Calculations on KSr2PuO5 in Immm, #71 with r²SCAN shifted to the HSE06 gap yield a refractive index along the a axis at 589 nm of 1.87, a RI at 589 nm (along b) of 1.87 and a nc(589 nm) of 1.97. Calculations on Y5Co2Al in I4/mcm, #140 with r2SCAN yield a logarithmic derivative of the magnetic moment with respect to volume of 1.49 and a bulk modulus B of 56.4 GPa. Calculations on Ba2Cu3O5 in Cmmm, #65 with r2SCAN (remark: without LO-TO splitting) yield a highest Γ-point phonon frequency of 572 cm⁻¹. With r2SCAN, we obtain for Ba2NiSbO6 in R-3m a magnetization allowing for noncollinear spins of 0.00 T and a ΔE = E(FM) − E(lowest order, noncollinear included) of 17 meV per magnetic atom. With r²SCAN+rVV10, we obtain for Ge–Te glass (22 at.% Ge and 78 at.% Te) (remark: a learned potential made the glass) a density of 5.43 g/cc. With r²SCAN+rVV10, we obtain for La2MgBi5 in Cmmm, #65 a DOS(EF) of 0.49 per eV per atom. Calculations on Ni2AuGa in P4/mmm, #123 with r2SCAN yield an energy width ΔE of the hyperbolic window of 0.00 eV and an interband ε2 averaged over 800–2500 nm of 58. Calculations on Ca3SnH2 in Cmcm, #63 with r2SCAN yield a Sn 5s electron count per atom (filled states) of 1.7, a mean energy of the filled tin 5s states measured from the valence band edge of -6.40 eV, a Sn 5p electron count per atom (filled states) of 4.5, a mean energy of the filled tin 5p states measured from the valence band edge of -0.93 eV, a H 1s electron count per atom (filled states) of 1.7 and a mean energy of the filled hydrogen 1s states measured from the valence band edge of -4.10 eV.